Calculated properties

rhombohedral BiSbTe₃ (space group #160) by r2SCAN+D3 -> magnetic moment per formula unit 0.00 μB
HfSnSe4 (space group P2/m) by HSE06+D3 -> magnetic moment per formula unit 0.00 μB
orthorhombic CoNi₂B (space group #62) by r2SCAN -> magnetic moment per formula unit 1.93 μB
HoCu4Al (space group Cmmm) by r2SCAN (remark: 4f moments left out) -> magnetic moment per formula unit 0.00 μB
tetragonal Fe₈Ag (space group #139) by r2SCAN (remark: another spin order may be lower) -> magnetic moment per formula unit 21.44 μB
cubic MnZn₃ (space group #221) by PBEsol (remark: not the ground state) -> magnetic moment per formula unit 2.38 μB
Zr6PdPb2 (space group P-62m) by r2SCAN -> magnetic moment per formula unit 0.00 μB
orthorhombic KUCuS₃ (space group #63) by PBEsol+SOC -> magnetic moment per formula unit 1.65 μB